formula & symmetry & system & theory & magnetization M [μB per atom] \\
\hline
Ni6O7 & P-1 & - & HSE06 & 0.0 \\
orthorhombic LaTaO$_{4}$ & Pna2$_{1}$ & - & r2SCAN & 0.0 \\
Au2InAlTe4 & I-4 & - & r2SCAN+rVV10 & 0.0 \\
monoclinic Ca$_{2}$RhZnO$_{6}$ & C2/m & at 2.5 GPa & HSE06 & 0.3 \\